Simulation summary

Formula	Space group	Method	Largest lasting moment of a d shell in the paramagnet [μB]	Largest instantaneous moment of a d shell [μB]
MnIrPt2 intermetallic	P4/mmm, tetragonal	PBEsol+DMFT	3.575	3.752